Calculated properties

ordered AgInSe0.5S1.5 (C2)
functional: r2SCAN+rVV10
calculated E_gap: 0.7 eV

Cd14TiSe16 (P-421m), copper in an interstitial position
functional: r2SCAN+rVV10
partial atomic volume of a single added Cu atom: 5.5 Å^3
total magnetic moment of the cell with one extra Cu atom relative to the pristine cell: 0.92 Bohr magnetons

A15 Nb3Ga (Pm-3n)
functional: r2SCAN
nearest-neighbour spacing d(Nb–Nb): 2.58 angstrom
nearest-neighbour Nb–Ga distance: 2.89 angstrom

Ag4In (I4/m)
functional: SCAN+rVV10
DOS within ~0.4 eV of EF: 0.276 states/eV per atom

BaAg2MgV2O8 (P-3), barium on the silver site
functional: r2SCAN with HSE06 band edges
remark: further charges may be stable
full width at half maximum of the emission band at 300 K for hole capture at charge 0: 0.64 eV

LiB5O7(OH)2 (P21/c)
functional: r2SCAN
calculated E_gap: 6.8 eV

Bi3SbS6 (P21/m), wavelength: 355, thickness: 2000, diameter: 50, bias: 3, gap: HSE06, bands: semilocal
functional: HSE06, with r2SCAN's spin-orbit correction
calculated photodiode Eg: 1.50 eV

Li4FeNbO6 (C2)
functional: r2SCAN+U
me* (DOS): 11 m₀
effective density of states in the conduction band at 300 K: 9.2e+20 per cm³
ΔE to next CB (same spin): 0.02 eV
hole effective mass mp*: 4.6 m₀
mh* (DOS): 6.5 m₀
Nv at 300 K: 4.1e+20 per cm³

WRuB4 (Pmma), (001)-oriented surface
functional: r2SCAN
surface energy γ: 2.6 J/m^2

amorphous Ti0.76La0.24O1.88
functional: r2SCAN with HSE06's shift
remark: a learned potential made the glass
calculated Tauc gap energy ET: 4.209 eV
refractive index at a wavelength of 633 nm: 2.265

alpha-germanium telluride
functional: HSE06
calculated Eg (direct): 1.067 eV

strontium orthostannate (Cmce)
functional: HSE06, with a core hole and no reference
mean EB(O 1s) from core-hole HSE06: 526.24 eV

Sc2In2P3F3 (C2)
functional: evGW0@r2SCAN
calculated E_gap: 1.4 eV

V3Cr3Ga2 (R32), (01-12)-oriented surface, terminated by half a layer of Ga over VCr
functional: r2SCAN
E_vac − EF: 4.4 eV

BiScTe3 (R3m)
functional: r2SCAN + spin-orbit coupling
remark: The undoped crystal's own electrons and holes change the coefficient by 10 μV/K or more up to 10¹⁹ per cm³ at 300 K, up to 10¹⁹ at 600 K and up to 10²⁰ at 900 K, and the second set's often at heavier doping and lower temperature too. Those values hang on the gap, and on giving electrons and holes the same relaxation time. r2SCAN usually makes a gap too narrow. HSE06 gives these bands a gap of 0.02 eV
σ/τ at zero doping and T = 300 K: 0.67 ×10¹⁸ per Ω m s
σ/τ at zero doping and T = 600 K: 1.7 ×10¹⁸ per Ω m s
σ/τ at zero doping and T = 900 K: 3.4 ×10¹⁸ per Ω m s

Hf6MoSb2 (P-62m)
functional: r2SCAN
nearest-neighbour Hf–Mo distance: 2.67 angstrom
nearest-neighbour Hf–Sb distance: 2.97 angstrom